Calculated properties

formula & symmetry & system & functional & remark & magnetization M [μ_B/atom] \\
\hline
KAg(CN)2 & P-31c & - & r2SCAN meta-GGA & - & 0.0 \\
Cs$_{2}$MoOCl$_{5}$ & Cmcm, orthorhombic & - & r2SCAN+U+rVV10 & - & 0.0 \\
Mg$_{14}$VGa & Amm2, orthorhombic & - & r2SCAN meta-GGA & - & 0.0 \\
H$_{2}$Si$_{3}$CO$_{5}$ & Fmm2, orthorhombic & - & r2SCAN+rVV10 & - & 0.0 \\
MnRu$_{4}$Ga$_{3}$ & R$\bar{3}$m, rhombohedral & - & r2SCAN+rVV10 & not the ground state & 0.3 \\
Sc$_{3}$AsTe$_{3}$ & Pm$\bar{3}$m, cubic & - & r2SCAN+rVV10 & - & 0.0 \\
Sr$_{5}$Ni$_{6}$C$_{4}$ & C2/m, monoclinic & - & r2SCAN meta-GGA & - & 0.0 \\
NiRh4CuGa2 & P4/mmm & - & r2SCAN meta-GGA & - & 0.3 \\
Zr$_{6}$IrIn$_{2}$ & P$\bar{6}$2m, hexagonal & - & r2SCAN meta-GGA & - & 0.1 \\
MnCu & P4/mmm, tetragonal & with the lattice vectors of MnPd & DFT (PBEsol) & - & 0.0 \\
La$_{2}$CoHfO$_{6}$ & P2$_{1}$/c, monoclinic & - & r2SCAN+U & - & 0.0 \\
V$_{2}$Ir$_{3}$Pt$_{3}$ & P$\bar{6}$m2, hexagonal & - & r2SCAN meta-GGA & - & 0.1 \\